| crystal | space group | method | remark | result |
|---|---|---|---|---|
| tetragonal CoNi<sub>4</sub> | I4/m, #87 | HSE06 | - | total magnetization 5.29 μB per formula unit |
| tetragonal Nb<sub>4</sub>NiP | P4/mcc, #124 | r2SCAN+rVV10 | - | magnetic moment per formula unit 0.00 μB |
| tetragonal ScAlTe | P4/nmm, #129 | PBEsol | - | magnetic moment per formula unit 0.00 μB |
| tetragonal Pd<sub>2</sub>Si | I4/mmm, #139 | r²SCAN | - | magnetic moment per formula unit 0.00 μB |
| PtGe3 | Cmce | r²SCAN | - | total magnetic moment per formula unit 0.00 μB |
| MgPt2Ni | Cmmm | HSE06 | - | magnetic moment 1.53 μB per formula unit |
| tetragonal Sr<sub>2</sub>TiTaO<sub>6</sub> | P4/mmm, #123 | r2SCAN+U | - | net magnetic moment 0.00 μB per formula unit |
| In(OH)3 | Cm | r2SCAN+rVV10 | - | magnetic moment 0.00 μB/formula unit |
| trigonal LaTiO<sub>3</sub> | P3m1, #156 | WC | another spin order may be lower | total spin moment 1.00 μB per formula unit |
| rhombohedral Cu<sub>9</sub>Au<sub>5</sub> | R-3m, #166 | r²SCAN | - | net magnetic moment 0.00 μB/formula unit |
| tetragonal BaSrFe<sub>2</sub>O<sub>6</sub> | P4/mmm, #123 | r²SCAN | the magnetic order is undecided | magnetic moment per formula unit 7.97 μB |
| rhombohedral Ge<sub>2</sub>TeBr<sub>2</sub> | R-3m, #166 | vdW-DF-cx | - | total magnetic moment 0.00 μB/formula unit |
| monoclinic CuInTeS | Cc, #9 | r²SCAN | - | magnetic moment per formula unit 0.00 μB |
| tetragonal RaAl<sub>2</sub>Ge<sub>2</sub> | P4/nmm, #129 | r²SCAN | - | net magnetic moment 0.00 μB/formula unit |
| Fe2Co3Pt2 | C2/m | LDA | - | net magnetic moment 10.76 μB/formula unit |
| rhombohedral UN | R-3m, #166 | r²SCAN | - | magnetic moment 0.00 μB per formula unit |
| tetragonal HfZr<sub>2</sub>CrN<sub>4</sub> | P4mm, #99 | BLYP | not the ground state | magnetic moment 2.81 μB/formula unit |
| monoclinic PbCdBr<sub>4</sub> | P2/c, #13 | r2SCAN+rVV10 | - | magnetic moment 0.00 μB per formula unit |
| Bi7SbO12 | Pm | r²SCAN | - | magnetic moment 0.00 μB per formula unit |
| tetragonal Ag<sub>4</sub>MoTe<sub>4</sub> | I-42m, #121 | HSE06 | another spin order may be lower | magnetic moment 2.00 μB per formula unit |
| tetragonal Sr<sub>5</sub>Mn<sub>2</sub>SbO<sub>10</sub> | I4/mmm, #139 | PBE+U | another spin order may be lower | net moment 7.00 μB/formula unit |
| tetragonal Mg<sub>4</sub>In<sub>2</sub>N | I4<sub>1</sub>/amd, #141 | r²SCAN | - | net moment 0.00 μB/formula unit |
| RuCo2Ni | P-6m2 | PBEsol | another spin order may be lower | magnetic moment 3.24 μB per formula unit |
| monoclinic Tl<sub>3</sub>Cu<sub>5</sub>O<sub>4</sub> | P2<sub>1</sub>/c, #14 | r2SCAN+U | - | total spin moment per formula unit 0.00 μB |